Computed values

Ga and Mn on each other's sites in MnGa4 in Im-3m (charge: 0) was studied in DFT (r2SCAN), where its energy to exchange two nearby atoms equals 3.85 eV.
One nitrogen and one oxygen atom with their lattice sites swapped in Ag$_3$NSeO$_3$ in R3c, no. 161 (charge: 0) was studied in DFT (r2SCAN), where its energy to exchange two nearby atoms equals 0.62 eV.